{"compound": "La₆YAl", "space_group": "P4/mmm", "method": "r²SCAN", "Vzz(Y) [×10²¹ V/m²]": -3.05, "Y quadrupolar asymmetry parameter ηQ": 0.00, "Vzz(Al) [×10²¹ V/m²]": 0.47, "Al quadrupolar asymmetry parameter ηQ": 0.00, "abs(CQ) for Al [MHz]": 1.65, "maximum aluminum nuclear quadrupole resonance (NQR) frequency [MHz]": 0.495}